{"formula": "EuPd2Si2", "sg": "I4/mmm", "xc": "revPBE+D3", "remark": "in its own antiferromagnetic order", "magnetic moment [μB/formula unit]": 0.00}
{"formula": "MnNi2", "sg": "Fd-3m", "xc": "HSE06 hybrid DFT", "remark": "not the ground state", "total spin moment [μB per formula unit]": 5.61}
{"formula": "scheelite-type bismuth orthoarsenate", "xc": "r2SCAN meta-GGA", "net moment per formula unit [μB]": 0.00}
{"formula": "HgPbMn2Te4", "sg": "C2/m", "xc": "DFT-LDA", "remark": "another spin order may be lower", "M_tot per f.u. [Bohr magnetons]": 8.67}